Calculated properties

When NiRu$_{2}$Sc$_{3}$ (P4/mmm) is calculated with SevenNet-l3i5 (machine-learned potential), the unit cell volume (6 atoms) is 98.46 Å³.
When W$_{2}$S$_{3}$Se (P3m1) is calculated with GFN1-xTB (tight binding), the unit cell volume (6 atoms) is 104.6 Å³.
We ran hybrid DFT (HSE06) on PdHfSi (P$\bar{6}$m2) and found that its unit cell volume (3 atoms) is 48.65 Å³.
When AlGaN$_{2}$ (P3m1) is calculated with PET-MAD-S 1.6+D3(BJ) (machine-learned potential), the unit cell volume is 43.21 Å³ and the number of formula units Z is 1.
When Zr$_{8}$ZnN$_{4}$ (I4/m) is calculated with DFT (PBEsol), the unit cell volume is 410.8 Å³ and the number of formula units Z is 2.
We ran DFT (r2SCAN) on Li3VO4 (P2/c) and found that its unit cell volume is 133.7 Å³ and its number of atoms in the cell is 16.
When ZnOs$_{3}$Ta$_{2}$Zr$_{2}$ (R$\bar{3}$m) is calculated with DFT (r2SCAN), the unit cell volume (hexagonal axes, Z = 3) is 408.2 Å³.
When monoclinic TbHO$_{2}$ is calculated with PET-OMat-S (machine-learned potential), the unit cell volume (Z = 2) is 91.68 Å³.
We ran r2SCAN+D3(BJ)-ATM on Bi$_{2}$Sr$_{2}$BaO$_{6}$ (I4/mmm) and found that its unit cell volume is 400.5 Å³, its number of formula units Z is 2 and its volume per atom is 18.21 Å³.
We ran PET-OMat-S (machine-learned potential) on Ru$_{2}$Ti$_{2}$CN (I$\bar{4}$m2) and found that its unit cell volume is 142.4 Å³ and its number of atoms in the cell is 12.
When β-CrAsO$_{4}$ is calculated with r2SCAN+U, the unit cell volume (24 atoms) is 269.8 Å³ and the volume per atom is 11.24 Å³.
When CuGd$_{2}$O$_{4}$ (P2$_{1}$/c) is calculated with PBE+U, the unit cell volume (14 atoms) is 186.6 Å³.
When WY$_{2}$Ba$_{3}$O$_{9}$ (Immm) is calculated with DFT (r2SCAN), the unit cell volume (Z = 4) is 932.4 Å³ and the volume per atom is 15.54 Å³.
We ran DFT (r2SCAN) on Zr8Ni2AlGa (P422) and found that its unit cell volume is 234.5 Å³ and its number of atoms in the cell is 12.
We ran r2SCAN+rVV10 on BaSnS2 (R-3m) and found that its unit cell volume (hexagonal axes) is 343.2 Å³ and its number of formula units Z is 3.
We ran DFT (r2SCAN) on MgSbS$_{2}$Br (C2/m) and found that its unit cell volume (Z = 4) is 476.9 Å³ and its volume per atom is 23.84 Å³.